Calculated properties

Compound; Space group; Functional; Cell volume V [Å³]; Number of atoms in the cell; Volume per atom [Å³]
C5H9NSe3S; P1; HSE06+D3; 258.0; 19; 13.58